According to r²SCAN+rVV10 and r²SCAN, In2SiTe (#122) has a Raman shift Δν̃ of the most intense peak of 130 cm^-1, an area percentage of the strongest Raman peak of 33, a Raman efficiency dS/dΩ of the most intense line of 3400 ×10⁻⁹ per cm per sr, a summed Raman efficiency ΣS_i (all peaks) of 10000 ×10⁻⁹ per cm per sr and an average electronic dielectric constant of 11.84.

At the r²SCAN+rVV10 and r²SCAN level, WTe2 (#160) shows a Raman shift Δν̃ of the most intense peak of 184 cm^-1, an area percentage of the strongest Raman peak of 92, a Raman efficiency dS/dΩ of the most intense line of 5500 ×10⁻⁹ per cm per sr, a summed Raman efficiency ΣS_i (all peaks) of 6000 ×10⁻⁹ per cm per sr and an average electronic dielectric constant of 14.30.

At the r2SCAN level, anti-bixbyite Mg3N2 shows a Raman shift Δν̃ of the most intense peak of 384 cm^-1, an area percentage of the strongest Raman peak of 65, a Raman efficiency dS/dΩ of the most intense line of 460 ×10⁻⁹ per cm per sr, a summed Raman efficiency ΣS_i (all peaks) of 710 ×10⁻⁹ per cm per sr and an average electronic dielectric constant of 4.87.

According to r2SCAN, KLiSO4 (P63) has a Raman shift Δν̃ of the most intense peak of 1008 cm^-1, an area percentage of the strongest Raman peak of 55, a Raman efficiency dS/dΩ of the most intense line of 55 ×10⁻⁹ per cm per sr, a summed Raman efficiency ΣS_i (all peaks) of 99 ×10⁻⁹ per cm per sr and an average electronic dielectric constant of 2.19.

According to r2SCAN, NaCaSiO3(OH) (P21) has a Raman shift Δν̃ of the most intense peak of 2477 cm^-1, an area percentage of the strongest Raman peak of 29, a Raman efficiency dS/dΩ of the most intense line of 28 ×10⁻⁹ per cm per sr, a summed Raman efficiency ΣS_i (all peaks) of 97 ×10⁻⁹ per cm per sr and an average electronic dielectric constant of 2.63.

At the r2SCAN level, CrVO4-type InVO4 shows a Raman shift Δν̃ of the most intense peak of 930 cm^-1, an area percentage of the strongest Raman peak of 33, a Raman efficiency dS/dΩ of the most intense line of 250 ×10⁻⁹ per cm per sr, a summed Raman efficiency ΣS_i (all peaks) of 780 ×10⁻⁹ per cm per sr and an average electronic dielectric constant of 3.86.

At the r2SCAN level, YAgHfS4 (#74) shows a Raman shift Δν̃ of the most intense peak of 349 cm^-1, an area percentage of the strongest Raman peak of 26, a Raman efficiency dS/dΩ of the most intense line of 1200 ×10⁻⁹ per cm per sr, a summed Raman efficiency ΣS_i (all peaks) of 4800 ×10⁻⁹ per cm per sr and an average electronic dielectric constant of 6.88.

According to r2SCAN, SrCaAl2Si2N6 (#1) has a Raman shift Δν̃ of the most intense peak of 288 cm^-1, an area percentage of the strongest Raman peak of 20, a Raman efficiency dS/dΩ of the most intense line of 28 ×10⁻⁹ per cm per sr, a summed Raman efficiency ΣS_i (all peaks) of 140 ×10⁻⁹ per cm per sr and an average electronic dielectric constant of 4.48.